Computed values

| compound | functional | result |
|---|---|---|
| TaNi₂(110) [I4/mmm]/SrMg₂As₂(0001) [P3̄m1] stack | r2SCAN+rVV10 | shortest interfacial contact distance 2.43 Å; dipole-induced potential shift at the interface 1.72 eV |
| Pm-3m SrMg(111) on P-3m1 La2O3(0001) | r2SCAN+rVV10 | shortest interfacial contact distance 2.03 Å; dipole-induced potential shift at the interface 0.99 eV |
| Fm-3m TiN(100) on Pnma BeAl2O4(010) | r2SCAN+rVV10 | shortest interfacial contact distance 1.88 Å; dipole-induced potential shift at the interface -0.250 eV |
| Fm-3m Co2MnGe(111) on P63/mmc YSF(0001) | r2SCAN+rVV10 | shortest interfacial contact distance 1.91 Å; dipole-induced potential shift at the interface -0.524 eV |
| P63/mmc Hf(0001) on P63/m Si3N4(10-10), fit 2 | r2SCAN+rVV10 | shortest interfacial contact distance 2.12 Å; dipole-induced potential shift at the interface -0.377 eV |
| FeAl₃Si₂(001) [Pbcn]/TlInSe₂(211) [I4/mcm] stack | r2SCAN+rVV10 | shortest interfacial contact distance 2.36 Å; dipole-induced potential shift at the interface 0.603 eV |
| Nb(100) [Im3̄m]/ZnSiN₂(010) [Pna2₁] stack | r2SCAN+rVV10 | shortest interfacial contact distance 2.10 Å; dipole-induced potential shift at the interface -0.743 eV |
| P42/mnm IrO2(101) on Fm-3m GeTe(110) | r2SCAN+rVV10 | shortest interfacial contact distance 1.82 Å; dipole-induced potential shift at the interface 0.99 eV |
| ZnS(100) [F4̄3m]/ZnGeP₂(100) [I4̄2d] stack, fit 2 | r2SCAN+rVV10 | shortest interfacial contact distance 2.26 Å |
| LuMg(100) [Pm3̄m]/Si₃N₄(101̄0) [P6₃/m] stack | r2SCAN+rVV10 | shortest interfacial contact distance 2.16 Å; dipole-induced potential shift at the interface -1.54 eV |
| Ti₃Al(0001) [P6₃/mmc]/GaN(112̄0) [P6₃mc] stack | r2SCAN+rVV10 | shortest interfacial contact distance 2.15 Å; dipole-induced potential shift at the interface 0.20 eV |
| LaMg(110) [Pm3̄m]/SrIn₂O₄(001) [Pnma] stack | r2SCAN+rVV10 | shortest interfacial contact distance 1.98 Å; dipole-induced potential shift at the interface 0.21 eV |